crystal; space group; method; result
LaTaNbIr2; I-4m2; r2SCAN; "energy above the ground-state hull 5 meV/atom; cohesive energy (E_coh) 7.17 eV/atom; total density of states (TDOS) at EF 0.62 per eV per atom; Sommerfeld parameter γ from the bare DOS at EF 7.35 mJ/(mol K²); density ρ 12.45 g cm⁻³; DFT+SOC formation energy -0.665 eV/atom"
monoclinic Sc₂Hf₅Zr₅; C2/m; r2SCAN; "energy above the ground-state hull 97 meV/atom; cohesive energy (E_coh) 5.62 eV/atom; total density of states (TDOS) at EF 1.41 per eV per atom; Sommerfeld parameter γ from the bare DOS at EF 39.8 mJ/(mol K²); density ρ 8.64 g cm⁻³; DFT+SOC formation energy 0.073 eV/atom"
rhombohedral Ag₆PbF₁₂; R3̄; r2SCAN; "energy above the ground-state hull 20 meV/atom; cohesive energy (E_coh) 3.09 eV/atom; total density of states (TDOS) at EF 0.42 per eV per atom; Sommerfeld parameter γ from the bare DOS at EF 19.0 mJ/(mol K²); density ρ 6.16 g cm⁻³; DFT+SOC formation energy -1.461 eV/atom"
monoclinic Y₂Mg₂Pd₃; C2/m; r2SCAN; "energy above the ground-state hull 51 meV/atom; cohesive energy (E_coh) 4.14 eV/atom; total density of states (TDOS) at EF 0.59 per eV per atom; Sommerfeld parameter γ from the bare DOS at EF 9.73 mJ/(mol K²); density ρ 6.20 g cm⁻³"